compound; symmetry; method; remark; ΔE‡_diss from H₂O(g) (r²SCAN) [eV]
Li₅Ga₄(0001) surface; P3̄m1, no. 164; DFT (r2SCAN); on (0001), with the saddle 0.28 eV below the gas; 0.00